First-principles data

[r²SCAN+rVV10] PbSnS₂ (P2₁/m, No. 11): conventional cell volume = 199.8 Å³, number of formula units Z = 2
[DFT-PBEsol] CsLiHgSe2 (I-4m2): conventional cell volume (Z = 2) = 274.8 Å³
[DFT-r2SCAN] ScZr₃ (P6₃/mmc, No. 194): conventional cell volume (8 atoms) = 188.6 Å³
[DFT (LDA)] TlBiTe2 (R-3m): conventional cell volume (hexagonal axes) = 387.3 Å³, number of atoms in the cell = 12
[SevenNet-l3i5 (machine-learned potential)] TaNbWMo (F-43m): conventional cell volume (16 atoms) = 272.8 Å³
[r²SCAN+D3(BJ)] Hg₃Sb₂I₂ (P1̄, No. 2): conventional cell volume = 249.6 Å³, number of atoms in the cell = 7, volume per atom = 35.66 Å³
[DFT-r2SCAN] Zr3Sn (Pm-3m): conventional cell volume (Z = 1) = 89.20 Å³
[DFT-r2SCAN] AgCoSeS (Cm, No. 8): conventional cell volume = 445.1 Å³, number of formula units Z = 6